We ran r2SCAN+D4 on C2H11P2O2N [P1, #1] and found that its cell volume is 182.3 Å³, its number of atoms in the cell is 18 and its volume per atom is 10.13 Å³.
We ran r2SCAN+rVV10 on CaLa4As5 [Immm] and found that its cell volume is 580.2 Å³ and its number of formula units Z is 2.
We ran DFT (r2SCAN) on CrMn8Ta6V [I4/mmm, #139] and found that its cell volume is 430.3 Å³, its number of atoms in the cell is 32 and its volume per atom is 13.45 Å³.
When Al2Cu3IrO6 [C2/m, #12] is calculated with r2SCAN+U, the cell volume (Z = 2) is 253.7 Å³ and the volume per atom is 10.57 Å³.